First-principles data

## RhPdF6 in P21/c, No. 14
r2SCAN results
mean atomic volume: 12.6 Å³/atom

## AlCe3N in Pm-3m, No. 221
AM05 results
mean atomic volume: 21.9 Å³/atom

## Al5CuTe8 in F-43m, No. 216
r²SCAN+rVV10 results
mean atomic volume: 26.9 Å³/atom

## Hf2SnGeO8 in Cmm2
PET-OMat-S (machine-learned potential) results
mean atomic volume: 11.9 Å³/atom